Computed values

* LaAuSb in Cm, monoclinic: r2SCAN+rVV10 convex hull distance ΔE_hull 71 meV atom⁻¹, cohesive energy 4.65 eV per atom, density of states at the Fermi energy 0.40 per eV per atom, band-structure Sommerfeld coefficient γ_band 2.82 mJ/(mol K²), crystallographic density Dx 9.35 g/cm^3, formation energy per atom including spin-orbit coupling -1.055 eV per atom
* BaLaAu2Sn2 in P-3m1, trigonal: DFT-r2SCAN convex hull distance ΔE_hull 15 meV atom⁻¹, cohesive energy 4.09 eV per atom, density of states at the Fermi energy 0.44 per eV per atom, band-structure Sommerfeld coefficient γ_band 6.24 mJ/(mol K²), crystallographic density Dx 8.64 g/cm^3, formation energy per atom including spin-orbit coupling -0.877 eV per atom
* Ni3Au2Zn4 in C2/m, monoclinic: DFT-r2SCAN convex hull distance ΔE_hull 66 meV atom⁻¹, cohesive energy 3.13 eV per atom, density of states at the Fermi energy 0.42 per eV per atom, band-structure Sommerfeld coefficient γ_band 8.91 mJ/(mol K²), crystallographic density Dx 11.61 g/cm^3, formation energy per atom including spin-orbit coupling -0.175 eV per atom
* NiPt3B2 in C2/m, monoclinic: DFT-r2SCAN convex hull distance ΔE_hull 11 meV atom⁻¹, cohesive energy 5.96 eV per atom, density of states at the Fermi energy 0.28 per eV per atom, band-structure Sommerfeld coefficient γ_band 4.02 mJ/(mol K²), crystallographic density Dx 15.24 g/cm^3, formation energy per atom including spin-orbit coupling -0.258 eV per atom
* Ru2Ir in Cmcm, orthorhombic: DFT-r2SCAN convex hull distance ΔE_hull 0.0 meV atom⁻¹, cohesive energy 6.63 eV per atom, density of states at the Fermi energy 0.78 per eV per atom, band-structure Sommerfeld coefficient γ_band 5.52 mJ/(mol K²), crystallographic density Dx 15.91 g/cm^3, formation energy per atom including spin-orbit coupling -0.063 eV per atom
* Ag3Br3F in Cmcm: r2SCAN+rVV10 convex hull distance ΔE_hull 15 meV atom⁻¹, cohesive energy 2.72 eV per atom, density of states at the Fermi energy 0.49 per eV per atom, band-structure Sommerfeld coefficient γ_band 8.12 mJ/(mol K²), crystallographic density Dx 6.09 g/cm^3
* PdCu4Ag in F-43m, cubic: DFT-r2SCAN convex hull distance ΔE_hull 74 meV atom⁻¹, cohesive energy 3.75 eV per atom, density of states at the Fermi energy 0.42 per eV per atom, band-structure Sommerfeld coefficient γ_band 5.94 mJ/(mol K²), crystallographic density Dx 9.91 g/cm^3
* Ag2Zn3Al2 in C2/m: DFT-r2SCAN convex hull distance ΔE_hull 61 meV atom⁻¹, cohesive energy 2.45 eV per atom, density of states at the Fermi energy 0.28 per eV per atom, band-structure Sommerfeld coefficient γ_band 4.62 mJ/(mol K²), crystallographic density Dx 7.06 g/cm^3
* Mg6RhGa2 in P-62m, hexagonal: DFT-r2SCAN convex hull distance ΔE_hull 34 meV atom⁻¹, cohesive energy 2.64 eV per atom, density of states at the Fermi energy 0.26 per eV per atom, band-structure Sommerfeld coefficient γ_band 5.49 mJ/(mol K²), crystallographic density Dx 3.82 g/cm^3
* ScRuPtSn in I-4m2, tetragonal: DFT-r2SCAN convex hull distance ΔE_hull 75 meV atom⁻¹, cohesive energy 5.57 eV per atom, density of states at the Fermi energy 0.25 per eV per atom, band-structure Sommerfeld coefficient γ_band 2.32 mJ/(mol K²), crystallographic density Dx 11.39 g/cm^3, formation energy per atom including spin-orbit coupling -0.739 eV per atom
* Sc3Ni2Ru in P4/mmm, tetragonal: DFT-r2SCAN convex hull distance ΔE_hull 5 meV atom⁻¹, cohesive energy 5.15 eV per atom, density of states at the Fermi energy 0.59 per eV per atom, band-structure Sommerfeld coefficient γ_band 8.28 mJ/(mol K²), crystallographic density Dx 6.18 g/cm^3
* SmPdPb in P-62m, hexagonal: DFT-r2SCAN (remark: 4f levels left out) convex hull distance ΔE_hull 0.0 meV atom⁻¹, density of states at the Fermi energy 0.39 per eV per atom, band-structure Sommerfeld coefficient γ_band 2.73 mJ/(mol K²), crystallographic density Dx 10.97 g/cm^3, formation energy per atom including spin-orbit coupling -0.827 eV per atom
* La3MnPt8 in R3m, rhombohedral: DFT-r2SCAN convex hull distance ΔE_hull 68 meV atom⁻¹, cohesive energy 6.05 eV per atom, density of states at the Fermi energy 0.46 per eV per atom, band-structure Sommerfeld coefficient γ_band 13.0 mJ/(mol K²), crystallographic density Dx 14.54 g/cm^3, formation energy per atom including spin-orbit coupling -0.981 eV per atom
* Zr6Fe2Cu in Immm: DFT-r2SCAN convex hull distance ΔE_hull 140 meV atom⁻¹, cohesive energy 5.23 eV per atom, density of states at the Fermi energy 0.78 per eV per atom, band-structure Sommerfeld coefficient γ_band 16.56 mJ/(mol K²), crystallographic density Dx 6.92 g/cm^3
* NiPd3Ga in C2/m, monoclinic: DFT-r2SCAN convex hull distance ΔE_hull 85 meV atom⁻¹, cohesive energy 4.28 eV per atom, density of states at the Fermi energy 0.55 per eV per atom, band-structure Sommerfeld coefficient γ_band 6.50 mJ/(mol K²), crystallographic density Dx 10.69 g/cm^3
* Ca5Ag2Cd in I4/mcm, tetragonal: DFT-r2SCAN convex hull distance ΔE_hull 0.0 meV atom⁻¹, cohesive energy 2.44 eV per atom, density of states at the Fermi energy 0.67 per eV per atom, band-structure Sommerfeld coefficient γ_band 12.64 mJ/(mol K²), crystallographic density Dx 3.61 g/cm^3
* SrOsO3 in Pnma: DFT-r2SCAN convex hull distance ΔE_hull 70 meV atom⁻¹, cohesive energy 5.62 eV per atom, density of states at the Fermi energy 0.22 per eV per atom, band-structure Sommerfeld coefficient γ_band 2.60 mJ/(mol K²), crystallographic density Dx 8.78 g/cm^3, formation energy per atom including spin-orbit coupling -1.948 eV per atom
* B2 NiAl in Pm-3m: DFT-r2SCAN convex hull distance ΔE_hull 0.0 meV atom⁻¹, cohesive energy 4.80 eV per atom, density of states at the Fermi energy 0.39 per eV per atom, band-structure Sommerfeld coefficient γ_band 1.86 mJ/(mol K²), crystallographic density Dx 6.06 g/cm^3 [experiment: density = 5.9 g/cm³ (B2, approximate)]
* SrLa2In6 in P6/mmm, hexagonal: DFT-r2SCAN convex hull distance ΔE_hull 48 meV atom⁻¹, cohesive energy 3.28 eV per atom, density of states at the Fermi energy 0.53 per eV per atom, band-structure Sommerfeld coefficient γ_band 11.25 mJ/(mol K²), crystallographic density Dx 6.75 g/cm^3
* Fe3Co4Ge in P4/mmm: DFT-r2SCAN convex hull distance ΔE_hull 6 meV atom⁻¹, cohesive energy 4.80 eV per atom, density of states at the Fermi energy 0.24 per eV per atom, band-structure Sommerfeld coefficient γ_band 4.56 mJ/(mol K²), crystallographic density Dx 8.56 g/cm^3
* Ca3Pt3Ge in C2/m, monoclinic: DFT-r2SCAN convex hull distance ΔE_hull 68 meV atom⁻¹, cohesive energy 4.83 eV per atom, density of states at the Fermi energy 0.39 per eV per atom, band-structure Sommerfeld coefficient γ_band 6.44 mJ/(mol K²), crystallographic density Dx 8.38 g/cm^3, formation energy per atom including spin-orbit coupling -0.911 eV per atom
* MgAgSb in Pnma: DFT-r2SCAN convex hull distance ΔE_hull 46 meV atom⁻¹, cohesive energy 2.62 eV per atom, density of states at the Fermi energy 0.07 per eV per atom, band-structure Sommerfeld coefficient γ_band 0.48 mJ/(mol K²), crystallographic density Dx 6.27 g/cm^3, formation energy per atom including spin-orbit coupling -0.240 eV per atom
* Sr8Cu4Mn6O15S4 in C2/m, monoclinic: DFT-r2SCAN convex hull distance ΔE_hull 20 meV atom⁻¹, cohesive energy 5.02 eV per atom, density of states at the Fermi energy 0.06 per eV per atom, band-structure Sommerfeld coefficient γ_band 5.2 mJ/(mol K²), crystallographic density Dx 5.32 g/cm^3
* SrPtAuAl5 in Imm2: DFT-r2SCAN convex hull distance ΔE_hull 13 meV atom⁻¹, cohesive energy 4.30 eV per atom, density of states at the Fermi energy 0.24 per eV per atom, band-structure Sommerfeld coefficient γ_band 4.64 mJ/(mol K²), crystallographic density Dx 6.63 g/cm^3, formation energy per atom including spin-orbit coupling -0.706 eV per atom